MnFe5PdNi3 [P4mm], Mo substituting for Fe (site 2 of 5), 20% Mo by r²SCAN -> DOS near EF (about ±0.4 eV) 0.680 states/eV per atom, near-EF spin polarization -37.49 %, M_tot per cell 17.58 Bohr magnetons, maximum local spin moment 3.555 Bohr magnetons
Rh2O3(II)-type Fe2O3 by r2SCAN-L -> DOS near EF (about ±0.4 eV) 0.800 states/eV per atom, near-EF spin polarization -10.93 %, maximum local spin moment 3.973 Bohr magnetons; vs experiment: Fe2O3 (α, R-3c): ordered moment 4.9 μB (for Fe)
Cu3Nb2S8 [P-3m1, No. 164] by rVV10 -> DOS near EF (about ±0.4 eV) 0.521 states/eV per atom, near-EF spin polarization -0.97 %, maximum local spin moment 0.224 Bohr magnetons
TaAlSi [P21/m, No. 11], (010) biaxial strain, ε = -0.75% by r²SCAN -> DOS near EF (about ±0.4 eV) 0.336 states/eV per atom, elastic strain energy 1.299 meV per atom, avg. in-plane stress (+ = tension) -1.620 GPa
Pt2Si [P31m, No. 157], Cr_Si (9-fold site), 1-in-9 replacement by HSE12s -> DOS near EF (about ±0.4 eV) 0.204 states/eV per atom, near-EF spin polarization 8.31 %, M_tot per cell 3.267 Bohr magnetons, maximum local spin moment 3.223 Bohr magnetons
Sr3Cu4As4 [P-3m1, No. 164], V_As× (3-fold site), periodic cell with 33 atoms by SOGGA -> DOS near EF (about ±0.4 eV) 0.394 states/eV per atom
RhPt3 [Pm-3m, No. 221], Pd_Pt, doped with 16.7% palladium by LDA -> DOS near EF (about ±0.4 eV) 1.545 states/eV per atom
Co2NiAl5 [R-3m, No. 166] by MS1 -> DOS near EF (about ±0.4 eV) 0.493 states/eV per atom, near-EF spin polarization -31.32 %, maximum local spin moment 1.685 Bohr magnetons
Y2Ga2Se [C2/m, No. 12] by LDA -> DOS near EF (about ±0.4 eV) 0.257 states/eV per atom
FeCoPt2 [I4/mmm, No. 139], V_Fe×, periodic cell with 32 atoms by r²SCAN -> DOS near EF (about ±0.4 eV) 0.562 states/eV per atom, near-EF spin polarization -44.34 %, M_tot per cell 44.7 Bohr magnetons, maximum local spin moment 3.397 Bohr magnetons
Sn5Se6 [C2/m, No. 12] by BLYP -> DOS near EF (about ±0.4 eV) 0.423 states/eV per atom
hexagonal close-packed Ti, La_Ti, 1-in-36 replacement by r²SCAN -> DOS near EF (about ±0.4 eV) 1.179 states/eV per atom
Ta3W2Mo [Cmmm] by AM05 -> DOS near EF (about ±0.4 eV) 0.757 states/eV per atom
Sr3CaFe4O12 [P4/mmm, No. 123], Cu_Fe, 1-in-8 replacement by r2SCAN+rVV10 (remark: doubtful) -> DOS near EF (about ±0.4 eV) 0.131 states/eV per atom, near-EF spin polarization 23.75 %, M_tot per cell 24.92 Bohr magnetons, maximum local spin moment 3.155 Bohr magnetons
CrPt3 [I4/mmm, No. 139], parallel (FM) spin order by AM05 -> DOS near EF (about ±0.4 eV) 1.109 states/eV per atom, near-EF spin polarization 43.94 %, maximum local spin moment 2.195 Bohr magnetons; vs experiment: CrPt3 (Pm-3m): ordered moment 2.22 μB (for Cr, 300 K, ordered alloy)
Nb2F5 [Im-3m, No. 229] by MS-PBEl (remark: doubtful: the average over energy may be far from the value at the Fermi level itself, and can even change the other way) -> DOS near EF (about ±0.4 eV) 0.134 states/eV per atom
K2HfTaO6 [P4/mmm], P4/mmm order with 67% unlike pairs by SCAN+rVV10 -> DOS near EF (about ±0.4 eV) 0.504 states/eV per atom
Fe2TeS6 [P42/mnm, No. 136], at 5 GPa by AM05 -> DOS near EF (about ±0.4 eV) 0.682 states/eV per atom, near-EF spin polarization -15.14 %, maximum local spin moment 1.314 Bohr magnetons
FeSn2 [Fmmm], Ca substituting for Sn (site 1 of 2), 1 in 24 by r²SCAN -> DOS near EF (about ±0.4 eV) 0.448 states/eV per atom, near-EF spin polarization 0.50 %, M_tot per cell 0.594 Bohr magnetons, maximum local spin moment 2.625 Bohr magnetons
Cu3FeSe4 [P-43m] by r²SCAN -> DOS near EF (about ±0.4 eV) 0.476 states/eV per atom, near-EF spin polarization 61.87 %, VRH shear modulus G 17.60 GPa, Hill-averaged Young's modulus 45.13 GPa, elastic modulus C11 58.57 GPa, elastic modulus C12 22.50 GPa
Sr2AuZn3 [Fmmm, No. 69] by r²SCAN -> DOS near EF (about ±0.4 eV) 0.588 states/eV per atom
Zr6C5 [C2/m, No. 12], with the lattice vectors of Ti6C5 by optB86b-vdW -> DOS near EF (about ±0.4 eV) 0.248 states/eV per atom
BaPtAl6 [P4/mmm], neutral Al interstitial, 32-atom cell by HSE06 -> DOS near EF (about ±0.4 eV) 0.253 states/eV per atom
LaCo2BGe [I4mm, No. 107] by r²SCAN -> DOS near EF (about ±0.4 eV) 0.558 states/eV per atom
NbPt4 [I4/m, No. 87] by HSEsol+SOC -> DOS near EF (about ±0.4 eV) 0.672 states/eV per atom
Co3Pt4Cu5 [P3m1, No. 156], with the lattice vectors of Co3Ag4Cu5 by PBEsol -> DOS near EF (about ±0.4 eV) 0.771 states/eV per atom, near-EF spin polarization -33.89 %, VRH shear modulus G 70.21 GPa, Hill-averaged Young's modulus 187.2 GPa, elastic modulus C11 347.6 GPa, elastic modulus C12 144.4 GPa
NpSi3 [P4/mmm], Sr substituting for Np, 1 in 8 by PBEsol -> DOS near EF (about ±0.4 eV) 1.089 states/eV per atom, near-EF spin polarization 9.21 %, maximum local spin moment 2.512 Bohr magnetons
IrZn15 [P-6m2, No. 187] by PBEsol -> DOS near EF (about ±0.4 eV) 0.233 states/eV per atom
SnPbGe2Te6 [P312, No. 149] by LAK -> DOS near EF (about ±0.4 eV) 0.261 states/eV per atom
U3O8 [P-31m, No. 162], +5.4% shear deformation between [1-100] and [11-20] by PBEsol (remark: doubtful) -> DOS near EF (about ±0.4 eV) 1.006 states/eV per atom, near-EF spin polarization 62.52 %
CoSn2 [I4/mcm, No. 140], Au_Co, 1-in-8 replacement by LDA -> DOS near EF (about ±0.4 eV) 0.537 states/eV per atom
Sr5Pt2Sn [Fmmm, No. 69], Zn_Pt, 1-in-8 replacement by HSE12s -> DOS near EF (about ±0.4 eV) 0.523 states/eV per atom